First-principles data

Q: What does r2SCAN with spin-orbit coupling give for the zinc indium gallium telluride ZnInGaTe4 (I-4)?
A: The electronic band gap Eg at the r²SCAN+SOC level is 0.77 eV.

Task: estimate the r2SCAN with spin-orbit coupling result for AuSiSb (Cc).
Answer: electronic band gap Eg at the r²SCAN+SOC level 0.32 eV